DFT results

Y3ZrN4 [Cmmm] was studied in r2SCAN, where its London penetration depth without defects in r2SCAN, with any correction for spin-orbit coupling equals 48 nm, its coherence length without defects in r2SCAN, with any correction for spin-orbit coupling equals 5866 nm, its product of λ and the phonons' mean square energy in r2SCAN, with any correction for spin-orbit coupling equals 644 meV² and its logarithmic mean energy of the phonons that couple equals 37.0 meV.